First-principles data

1. TeSe (P1, triclinic): diffusion Monte Carlo on cohesion (with LDA's fixed nodes, against r2SCAN+rVV10) DMC correction to E_coh -0.17 eV per atom
2. B2O3 (R-3c): diffusion Monte Carlo on cohesion (with LDA's fixed nodes, against r2SCAN) DMC correction to E_coh 0.00 eV per atom
3. Rb2Sr3I8 (rubidium strontium iodide) (C2/m, monoclinic): diffusion Monte Carlo on cohesion (with LDA's fixed nodes, against r2SCAN) DMC correction to E_coh 0.05 eV per atom